Calculated properties

## cubic La2Zr2O7(110)/rhombohedral KHoS2(0001) heterojunction
r²SCAN+rVV10 with HSE06 band edges results
remark: 4f levels left out
band offset VBM(La2Zr2O7) − VBM(KHoS2): -1.99 eV
band offset CBM(La2Zr2O7) − CBM(KHoS2): 0.374 eV

## orthorhombic InSbS3(001)/monoclinic Mg3P2O8(011) heterojunction
r²SCAN+rVV10 with HSE06 band edges results
band offset VBM(InSbS3) − VBM(Mg3P2O8): 2.28 eV
band offset CBM(InSbS3) − CBM(Mg3P2O8): -2.81 eV